DFT results

r²SCAN, harmonic run on rubidium germanide (Rb₄Ge₉) in I4mm, #107 finished: r2SCAN wavenumber of the lowest Γ-point optical phonon (negative when imaginary) = -17 cm^-1, highest zone-centre mode frequency from r²SCAN, neglecting LO–TO splitting = 244 cm^-1, lowest r2SCAN phonon frequency at zone-boundary points q = G/2 (negative if imaginary) = -26 cm^-1, phonon ω_min (r2SCAN, negative if imaginary, else 0) = -26 cm^-1, highest frequency in the r²SCAN phonon dispersion = 245 cm^-1